Simulation summary

Crystal & Space group & Case & Theory & Adsorption energy of whole H2 in r2SCAN [eV] \\
\hline
Sc8Se3S4 & #12 & (010) facet & DFT-r2SCAN & -0.20 \\